Computed values

Sr2PdAu3Sn4 [P-4m2] by r2SCAN meta-GGA => unscreened Drude plasma frequency ħω_p 5.08 eV, smallest eigenvalue of the unscreened plasma frequency tensor 3.95 eV, lowest plasmon energy 11.88 eV, −Re(ε)/Im(ε) at a wavelength of 633 nm 0.57, solar absorptivity of the opaque material 37 %, VLT (10 nm film) 39 %